MACE-MPA-0 (machine-learned potential) run on Ir2PdGa3 (P4/mmm, tetragonal) finished: unit cell volume = 86.54 Å³, number of formula units Z = 1, volume per atom = 14.42 Å³
PET-OMAD-S (machine-learned potential) run on Zn3SSe2 (P3m1, trigonal) finished: unit cell volume (Z = 2) = 255.7 Å³
PET-OMAD-S (machine-learned potential) run on MgLi2In (Fm-3m, cubic) finished: unit cell volume = 292.7 Å³, number of formula units Z = 4
PBE run on TaVO5 (I4mm, tetragonal) finished: unit cell volume (Z = 2) = 244.1 Å³
PBEsol run on LiGa3 (Cmmm) finished: unit cell volume (8 atoms) = 132.4 Å³
optB88-vdW run on Sr2SeH2 (P-3m1) finished: unit cell volume = 112.8 Å³, number of formula units Z = 1
r2SCAN run on CdAg2TiS4 (I-4) finished: unit cell volume = 373.4 Å³, number of atoms in the cell = 16, volume per atom = 23.34 Å³
r2SCAN+U run on Zn3Mn9O16 (P-4m2) finished: unit cell volume = 306.6 Å³, number of formula units Z = 1, volume per atom = 10.95 Å³
PBEsol run on Ga2AsSb (P3m1) finished: unit cell volume = 103.0 Å³, number of atoms in the cell = 4
r2SCAN run on Mg3ZnAl (C2/m, monoclinic) finished: unit cell volume (20 atoms) = 398.2 Å³
PET-OMAD-S (machine-learned potential) run on PbHgSeTe (Pmm2, orthorhombic) finished: unit cell volume = 146.3 Å³, number of formula units Z = 1, volume per atom = 36.58 Å³
HSE06 run on CdHgTe2 (Pmn21, orthorhombic) finished: unit cell volume = 297.5 Å³, number of atoms in the cell = 8
HSE06 run on Sc4GaC2Bi (P-6m2, hexagonal) finished: unit cell volume (8 atoms) = 143.7 Å³
SevenNet-l3i5 (machine-learned potential) run on HfInTe2 (R-3m) finished: unit cell volume (hexagonal axes) = 401.6 Å³, number of formula units Z = 3
OFR2 run on BaSrOsRhO6 (R3, rhombohedral) finished: unit cell volume (hexagonal axes, 30 atoms) = 379.0 Å³, volume per atom = 12.63 Å³
r2SCAN run on BaLa2SnO6 (P4/mmm, tetragonal) finished: unit cell volume (Z = 1) = 186.1 Å³
PET-OMat-S (machine-learned potential) run on CoNi (P-6m2, hexagonal) finished: unit cell volume (Z = 1) = 21.60 Å³
r2SCAN run on otavite (CdCO3) (R-3c) finished: unit cell volume (hexagonal axes, 30 atoms) = 347.5 Å³
PBE run on MoAs2 (C2/m) finished: unit cell volume (12 atoms) = 206.6 Å³
r2SCAN run on InGa4As4P (Imm2, orthorhombic) finished: unit cell volume = 465.9 Å³, number of formula units Z = 2, volume per atom = 23.29 Å³
PET-OMAD-S (machine-learned potential) run on Ge3SSe2 (C2/c, monoclinic) finished: unit cell volume (24 atoms) = 496.2 Å³, volume per atom = 20.68 Å³
PBE run on BaCaCd2O4 (P4/mmm, tetragonal) finished: unit cell volume (8 atoms) = 133.8 Å³, volume per atom = 16.72 Å³
vdW-DF3-opt1 run on La2YFe3Si6 (C2/m, monoclinic) finished: unit cell volume (24 atoms) = 415.1 Å³
PBEsol run on MnFe6 (C2/m, monoclinic) (remark: not the ground state; doubtful) finished: unit cell volume = 139.9 Å³, number of formula units Z = 2
r2SCAN run on Sn2Ge3Se2Te3 (C2/m) finished: unit cell volume = 547.4 Å³, number of formula units Z = 2
MACE-MPA-0 (machine-learned potential) run on Ba5Bi2OTe (P4/mmm, tetragonal) finished: unit cell volume = 364.0 Å³, number of formula units Z = 1
PET-OMAD-S (machine-learned potential) run on MoAl (P63/mmc, hexagonal) finished: unit cell volume (Z = 2) = 60.54 Å³
r2SCAN+rVV10 run on CsSc16Hf12B6S24 (P-6m2, hexagonal) finished: unit cell volume (59 atoms) = 998.3 Å³
PET-OMat-S (machine-learned potential) run on Co2Cu3Al3 (Pmmm, orthorhombic) finished: unit cell volume (Z = 1) = 98.43 Å³
PET-MAD-S 1.6 (machine-learned potential) run on TaW (Imma, orthorhombic) finished: unit cell volume = 135.0 Å³, number of formula units Z = 4
PET-MAD-S 1.6 (machine-learned potential) run on Fr2LuAgI6 (Fm-3m) finished: unit cell volume (40 atoms) = 1744 Å³, volume per atom = 43.60 Å³
LDA run on Ge3SO6 (Cmcm, orthorhombic) finished: unit cell volume (Z = 4) = 565.1 Å³